1. B1 cadmium selenide: r2SCAN with spin–orbit coupling (remark: The undoped crystal's own electrons and holes change the coefficient by 10 μV/K or more up to 10²⁰ per cm³ at 300 K, up to 10²¹ at 600 K and up to 10²¹ at 900 K, and the second set's often at heavier doping and lower temperature too. Those values hang on the overlap, and on giving electrons and holes the same relaxation time. r2SCAN can close a real gap. HSE06 gives these bands a gap of 0.27 eV) Seebeck coefficient S (undoped, DOS scattering, 300 K) -90 uV/K, Seebeck coefficient S (undoped, DOS scattering, 600 K) -84 uV/K, Seebeck coefficient S (undoped, DOS scattering, 900 K) -81 uV/K
2. trigonal GaIn₅P₆ (space group P31m): AK13 CBM effective mass 0.16 m0
3. Mn7(HPO4)4(PO4)2 (space group P-1): r2SCAN+U compression modulus 96 GPa
4. monoclinic ordered AgAlTe₀.₅Se₁.₅ (space group C2): r2SCAN+rVV10 calculated smallest direct gap 1.68 eV
5. tetragonal SiB₁₀P₁₀ (space group I4₁md): DFT-PBEsol magnetic moment 0.00 μB/atom
6. crystalline hafnium–alumina interface: DFT-r2SCAN (remark: a learned potential made the glass; this method failed its lab check) effective metal work function 3.605 eV
7. rhombohedral Al₃NiTa₂ (space group R3̄m): DFT-r2SCAN magnitude of C_Q(Ni) 0.188 MHz, highest Ni NQR frequency 0.094 MHz, electric field gradient (EFG) V_zz at aluminum nuclei -0.96 ×10²¹ V/m², asymmetry parameter of the electric field gradient at Al 0.06, magnitude of C_Q(Al) 3.40 MHz, highest Al NQR frequency 1.02 MHz
8. trigonal MnAs₂O₆ (space group P3̄1m), 600 K: r2SCAN+U lattice contribution to the thermal conductivity parallel to a 8.6 W/mK, κ_ph ∥ b 8.6 W/mK, c-axis lattice thermal conductivity 3.3 W/mK
9. triclinic C₈H₈CaO₈ (space group P1̄), mobile electrons: HSE06 with spin–orbit coupling S (300 K, doping 1e+18 cm⁻³) -568 uV/K, S (300 K, doping 1e+19 cm⁻³) -371 uV/K, S (300 K, doping 1e+20 cm⁻³) -186 uV/K, S (300 K, doping 1e+21 cm⁻³) -60 uV/K
10. monoclinic Ca₂N₂At (space group C2/c): DFT-r2SCAN nearest-neighbour N–N distance 1.33 Å, minimum calcium–nitrogen bond distance d_min 2.25 Å, minimum calcium–astatine bond distance d_min 3.36 Å
11. Al2BiAs (space group I-42d): r2SCAN+rVV10 shear modulus G 34.2 GPa, elastic modulus (E) 86.4 GPa, Poisson's ratio 0.26, crystal density 5.23 g/cm3, modulus of hydrostatic compression 60.2 GPa, universal elastic anisotropy index 0.54
12. monoclinic W₂O₂Cl₅F (space group C2/m): DFT (LDA) (remark: doubtful: it includes the strain energy of another functional's geometry) ΔH_mix relative to WOF₃ (Cmcm) and WOCl₃ (Cmcm) -30.32 meV/atom
13. monoclinic LaTl₂P₂S₇ (space group C2/m): r2SCAN+rVV10 atomic volume 25.1 Å³/atom
14. triclinic V₃BiSr₂O₁₁ (space group P1̄), mobile electrons: r2SCAN with spin–orbit coupling (remark: The electrons are so heavy that they may hop rather than move in bands, which the calculation assumes) maximum PF/τ at 300 K 9.2 ×10¹⁰ W/(m K² s), maximum PF/τ at 600 K 11 ×10¹⁰ W/(m K² s), maximum PF/τ at 900 K 10 ×10¹⁰ W/(m K² s)
15. monoclinic IrHoSr₂O₆ (space group C2/m): DFT-r2SCAN (remark: 4f levels left out) μ_net without 4f moments 2 μB per formula unit, magnetization excluding 4f moments 0.17 T, percent spin polarization at the Fermi level excluding 4f moments -100
16. monoclinic CoFe₃P₄ (space group Pm): r2SCAN with spin–orbit coupling spin magnetization 0.08 T
17. monoclinic Pt₂VTiSe₈ (space group P2/m), in the ZrVPt₂Se₈ lattice: rVV10 calculated electronic band gap 0.00 eV
18. hexagonal Al₃Ni₂Zr (space group P6/mmm): DFT-r2SCAN interband contribution to ε_2 at 3 eV 13, interband contribution to ε_2 at 5 eV 9.1
19. tetragonal Ga₄GeO₄ (space group I4̄): DFT-PBEsol (remark: doubtful) one-third of the trace of the high-frequency dielectric tensor 6.595, directionally averaged long-wavelength refractive index 2.568
20. orthorhombic PdNbB (space group Cmcm): DFT-r2SCAN interband contribution to ε_2 at 3 eV 20, interband contribution to ε_2 at 5 eV 9.8
21. Sc3Ni3Zn (space group Cmcm): DFT-r2SCAN interband contribution to ε_2 at 0.5 eV 66, interband contribution to ε_2 at 0.75 eV 50, interband contribution to ε_2 at 1 eV 42, interband contribution to ε_2 at 1.25 eV 33, interband contribution to ε_2 at 1.5 eV 23, interband contribution to ε_2 at 2 eV 18
22. monoclinic MgCu₂SiSeS₃ (space group Cm): DFT-r2SCAN clamped-ion permittivity ε_∞ computed with the r2SCAN functional 6.34
23. orthorhombic K₂YbMoO₈P (space group Ibca): DFT-r2SCAN net magnetization 0.058 T
24. tetragonal SnNb₃Ta₄ (space group P4/mmm): DFT-r2SCAN minimum tantalum–niobium bond distance d_min 2.83 Å, minimum tantalum–tin bond distance d_min 2.94 Å
25. Zr8Si (space group I4/mmm), (100) surface, ending in Zr over 2 Zr: DFT-r2SCAN work function Φ 3.48 eV
26. cubic indium oxide (100)/CaFe2O4-type strontium yttrium oxide (001): r2SCAN+rVV10 shortest interfacial contact distance 2.01 Å, interface dipole 0.706 eV
27. BN (space group F-43m), Be on B's site next to Si on B's site: PBE0 E_bind for Be_B⁻¹ + Si_B⁺¹ ⇌ (Be_B-Si_B)⁰ (energy cost of separating the pair) 0.87 eV
28. ordered Hf₀.₅Zr₀.₅O₂ (space group Pc), Si_Hf-Al_Zr associate, ordered alloy structure: DFT-HSE06 E_bind for Al_Zr⁻¹ + Si_Hf⁺¹ ⇌ (Al_Zr-Si_Hf)⁰ (energy cost of separating the pair) 0.58 eV, E_bind for Al_Zr⁻¹ + Si_Hf⁰ ⇌ (Al_Zr-Si_Hf)⁻¹ (energy cost of separating the pair) 0.49 eV
29. orthorhombic ordered Mg₀.₅Cd₀.₅S₀.₇₅Se₀.₂₅ (space group Cmmm), neutral V_S (next to 4 Cd and 2 Mg), supercell of 32 atoms: PBEsol0 calculated widest DOS gap near the Fermi level E_F 1.629 eV, calculated electronic gap between occupied and empty levels 1.629 eV
30. orthorhombic Zr₂Cd₃O₇ (space group Cmc2₁): DFT-r2SCAN compression modulus 165 GPa
31. Ti2CoRhSb2 (space group Pm): DFT-r2SCAN calculated smallest direct gap 0.95 eV, bandgap calculated with spin–orbit coupling (SOC) 0.82 eV
32. a-Ta₂O₅-WO₃-GeO₂ (molar ratio 37.9:46.9:15.2): r2SCAN+rVV10 (remark: a learned potential made the glass) mass per unit volume 6.041 g/cm3, elastic modulus (E) 53.263 GPa, average cation coordination 5.199, average bond length d_avg 1.896 Å, ΔE_form -2.585 eV per atom